{"compound": "Sc₃Ti₃FeBiSb", "space_group": "P6̄", "method": "PBEsol+DMFT", "largest lasting moment of a d shell in the paramagnet [μB]": 0.659, "largest instantaneous moment of a d shell [μB]": 1.913, "mass enhancement of the quasiparticles": 1.272}
{"compound": "molybdenum iridium silicide Mo₂IrSi₃", "space_group": "P4/mmm", "method": "PBEsol+DMFT", "largest lasting moment of a d shell in the paramagnet [μB]": 0.127, "largest instantaneous moment of a d shell [μB]": 1.727, "mass enhancement of the quasiparticles": 1.102}
{"compound": "lead copper zinc oxide Pb₂CuZnO₄", "space_group": "P4/mmm", "method": "PBEsol+DMFT", "largest lasting moment of a d shell in the paramagnet [μB]": 0.792, "largest instantaneous moment of a d shell [μB]": 0.919}
{"compound": "Rh-Ni-Ag compound RhNi₃Ag₂", "space_group": "Amm2", "method": "PBEsol+DMFT", "largest lasting moment of a d shell in the paramagnet [μB]": 0.505, "largest instantaneous moment of a d shell [μB]": 1.202, "mass enhancement of the quasiparticles": 2.511}
{"compound": "Co-Ag compound Co₄Ag₃", "space_group": "R3̄m", "system": "constrained to the Co₄Cu₃ lattice", "method": "PBEsol+DMFT", "largest lasting moment of a d shell in the paramagnet [μB]": 0.608, "largest instantaneous moment of a d shell [μB]": 1.534, "mass enhancement of the quasiparticles": 1.903}
{"compound": "Nb4Al", "space_group": "Fmmm", "method": "PBEsol+DMFT", "largest lasting moment of a d shell in the paramagnet [μB]": 0.090, "largest instantaneous moment of a d shell [μB]": 1.737, "mass enhancement of the quasiparticles": 1.108}
{"compound": "Hf₃Cr₂C₂N₃", "space_group": "R3m", "method": "PBEsol+DMFT", "largest lasting moment of a d shell in the paramagnet [μB]": 1.658, "largest instantaneous moment of a d shell [μB]": 2.408}
{"compound": "titanium gallium silicide Ti₄GaSi", "space_group": "I422", "method": "PBEsol+DMFT", "largest lasting moment of a d shell in the paramagnet [μB]": 0.144, "largest instantaneous moment of a d shell [μB]": 1.650, "mass enhancement of the quasiparticles": 1.180}
{"compound": "manganese iron selenide MnFeSe₂", "space_group": "P4̄m2", "method": "PBEsol+DMFT", "largest lasting moment of a d shell in the paramagnet [μB]": 2.503, "largest instantaneous moment of a d shell [μB]": 3.010}
{"compound": "iron aluminum silicide Fe₃Al₂Si", "space_group": "P3̄m1", "method": "PBEsol+DMFT", "largest lasting moment of a d shell in the paramagnet [μB]": 0.320, "largest instantaneous moment of a d shell [μB]": 1.633, "mass enhancement of the quasiparticles": 1.449}
{"compound": "LaLuMn2Al6", "space_group": "Fm-3m", "method": "PBEsol+DMFT", "largest lasting moment of a d shell in the paramagnet [μB]": 0.217, "largest instantaneous moment of a d shell [μB]": 1.814, "mass enhancement of the quasiparticles": 1.209}
{"compound": "Sc-Ru-Fe compound Sc₃Ru₂Fe", "space_group": "P4/mmm", "system": "at p = 12 GPa", "method": "PBEsol+DMFT", "largest lasting moment of a d shell in the paramagnet [μB]": 0.745, "largest instantaneous moment of a d shell [μB]": 1.795, "mass enhancement of the quasiparticles": 1.555}
{"compound": "H₆Cu₃NiO₆Cl₂", "space_group": "R3̄m", "system": "neutral Oᵢ, cell size N_atoms = 36", "method": "PBEsol+DMFT", "largest lasting moment of a d shell in the paramagnet [μB]": 1.870, "largest instantaneous moment of a d shell [μB]": 1.903}
{"compound": "chromium gold arsenide CrAu₅As", "space_group": "P4/mmm", "method": "PBEsol+DMFT", "remark": "not the ground state", "largest lasting moment of a d shell in the paramagnet [μB]": 4.464, "largest instantaneous moment of a d shell [μB]": 4.527}
{"compound": "Ta-Mo-Pd compound Ta₂MoPd₉", "space_group": "P4/mmm", "system": "biaxial ε_∥ = +1.2%, (001) plane", "method": "PBEsol+DMFT", "largest lasting moment of a d shell in the paramagnet [μB]": 3.171, "largest instantaneous moment of a d shell [μB]": 3.440}
{"compound": "Ba-Rh-Sn compound BaRh₂Sn", "space_group": "R3̄m", "method": "PBEsol+DMFT", "largest lasting moment of a d shell in the paramagnet [μB]": 0.085, "largest instantaneous moment of a d shell [μB]": 1.105, "mass enhancement of the quasiparticles": 1.161}